Calculations on Mg$_{4}$NiBi [C2/c, #15] with r2SCAN meta-GGA yield a plasma frequency of 3.15 eV, a rms Fermi velocity of 4.85 ×10⁵ m/s, a resistivity times mean free path of 26.2 ×10⁻¹⁶ Ω m², a lowest plasma frequency of 2.38 eV, a highest plasma frequency of 4.02 eV and a resistivity times mean free path along best axis of 18.0 ×10⁻¹⁶ Ω m².